At the DFT (PBEsol) level, HfTaRh2 (P-1) shows a mean distance from Hf to its 12 nearest neighbours of 2.949 Å.